Calculated properties

Y₄AgSe₂S [No. 10]
functional: DFT-r2SCAN
stiffness coefficient c11: 120 GPa
stiffness coefficient c12: 42.9 GPa
stiffness coefficient c13: 61.2 GPa
stiffness coefficient c22: 129 GPa
stiffness coefficient c23: 64.3 GPa
stiffness coefficient c33: 102 GPa

LaCO₃F [No. 189]
functional: r2SCANh
remark: doubtful: the step to a band edge, which was taken from another method's bands, may not hold here
calculated bandgap: 6.38 eV

La₃Bi₅O₁₂ [No. 217]
functional: DFT-r2SCAN
distance to the convex hull: 0.0 meV/atom
cohesive energy per atom: 5.12 eV/atom
mass density: 7.50 g/cm³
formation energy E_f calculated with spin–orbit coupling (SOC): -2.154 eV/atom

Rb₂CuBr₃Cl [No. 38]
functional: DFT-PBEsol
remark: not the ground state; without LO-TO splitting
ω_max(Γ): 276 cm^-1

TiNbCo₂Cu [No. 40]
functional: DFT-HSE06
remark: doubtful: it includes the strain energy of another functional's geometry
energy relative to the Pmc21 ordering: -0.796 meV/atom

Sc5Ni2Sb [I4/mcm], no spin
functional: DFT-r2SCAN
formation energy: -0.56 eV/atom

Hf₃Zn₂Al [No. 123]
functional: DFT-r2SCAN
imaginary dielectric function ε_2 (interband only) at 0.5 eV: 61
imaginary dielectric function ε_2 (interband only) at 0.75 eV: 42
imaginary dielectric function ε_2 (interband only) at 1 eV: 36
imaginary dielectric function ε_2 (interband only) at 1.25 eV: 28
imaginary dielectric function ε_2 (interband only) at 1.5 eV: 24
imaginary dielectric function ε_2 (interband only) at 2 eV: 20

monoclinic ScOF [P21/c], holes
functional: HSE06 + SOC
S (300 K, doping 1e+18 cm⁻³): 742 uV/K
S (300 K, doping 1e+19 cm⁻³): 544 uV/K
S (300 K, doping 1e+20 cm⁻³): 347 uV/K
S (300 K, doping 1e+21 cm⁻³): 162 uV/K

Fe₂O(CO₂)F₄ [No. 14], element: O
functional: HSE06, with a core hole and no reference
average O 1s core-electron binding energy (CEBE) computed with a core hole in HSE06: 528.92 eV

La₂YGa₄ [No. 71]
functional: DFT-r2SCAN
average atomic basin volume of lanthanum from Bader analysis: 26.9 Å³
average atomic basin volume of yttrium from Bader analysis: 18.1 Å³
average atomic basin volume of gallium from Bader analysis: 25.9 Å³

Ba₃SiSe₃SO [No. 8]
functional: DFT-PBEsol
remark: doubtful
hole eff. mass (directional harmonic avg.): 0.741 mₑ

Nb4Ga2BC [P-3m1]
functional: DFT-PBEsol
density of states within about 0.4 eV of the Fermi energy: 0.349 states/eV per atom
energy relative to the P3̄1m ordering: 13.57 meV/atom

alpha-LiGaO2 [R-3m], at 300 K
functional: DFT-r2SCAN
cubic anharmonicity of the forces at classical thermal amplitudes as a percentage of the harmonic term: 16
100 × τ_4ph⁻¹/τ_total⁻¹ for heat-carrying modes: 10
coherence contribution to lattice thermal conductivity in percent: 4

SrMg₂In₄ [No. 139]
functional: DFT-r2SCAN
shear modulus G: 11.2 GPa
Young's modulus E: 30.7 GPa
Poisson's ratio: 0.38
mass density: 5.44 g/cm³
bulk modulus −V(∂P/∂V): 41.5 GPa
universal anisotropy index A^U: 3.2

glassy SiPZnOx (Si:P:Zn = 62:20:18)
functional: r2SCAN+rVV10
remark: a learned potential made the glass
Cahill-Watson-Pohl minimum thermal conductivity at T = 300 K: 0.94 W m-1 K-1
high-temperature amorphous limit of thermal conductivity (Cahill–Pohl): 1.1 W m-1 K-1
longitudinal sound speed c_L: 5.08 km/s
transverse elastic wave velocity: 2.99 km/s

LiAgF₆ [No. 148]
functional: DFT-r2SCAN
conduction-band density-of-states effective mass: 25 mₑ
300 K effective density of conduction-band states N_C: 3.1e+21 cm⁻³
energy separation to the next conduction band: 0.00 eV
hole effective mass m_h*: 4.7 mₑ
hole DOS mass m_dh: 13 mₑ
hole effective density of states (Nv) at 300 K: 1.2e+21 cm⁻³